First-principles data

compound & method & remark & Schottky barrier height for electrons [eV] & Schottky barrier height for holes [eV] \\
\hline
cubic Al(111)/orthorhombic BeSiN₂(100) interface, coincidence cell 3 & r2SCAN+rVV10 with HSE06 band edges & this method failed a lab check: a barrier's change between two metals on one substrate & 3.07 & 3.43 \\